First-principles data

When ordered Nb3Mo0.25W0.75 (space group I4/mmm, tetragonal) (-0.5% biaxial strain in the (001) plane) is calculated with PBEsol+DMFT, the electronic specific heat coefficient is 11.048 mJ/(mol K²). We ran r2SCAN meta-GGA on BaHfSi3O9 (space group P-6c2, hexagonal) and found that its isochoric heat capacity C_V at T = 50 K is 42 J/(mol K), its isochoric heat capacity C_V at T = 100 K is 99 J/(mol K), its isochoric heat capacity C_V at T = 200 K is 181 J/(mol K), its isochoric heat capacity C_V at T = 298 K is 231 J/(mol K), its isochoric heat capacity C_V at T = 600 K is 304 J/(mol K) and its isochoric heat capacity C_V at T = 1000 K is 330 J/(mol K). We ran r2SCAN+rVV10 on Y6IrTe2 (space group P-62m, hexagonal) and found that its formation energy relative to the convex hull is 22 meV per atom, its cohesive energy per atom is 5.25 eV per atom, its Fermi-level density of states is 0.81 per eV per atom, its band-structure Sommerfeld coefficient γ_band is 17.19 mJ/(mol K²), its density is 6.78 g/cc and its energy of formation including the spin-orbit interaction is -0.951 eV per atom. We ran r2SCAN meta-GGA on HfTiPdAg (space group P4mm, tetragonal) and found that its formation energy relative to the convex hull is 29 meV per atom, its cohesive energy per atom is 4.86 eV per atom, its Fermi-level density of states is 0.50 per eV per atom, its band-structure Sommerfeld coefficient γ_band is 4.76 mJ/(mol K²), its density is 10.47 g/cc and its energy of formation including the spin-orbit interaction is -0.356 eV per atom.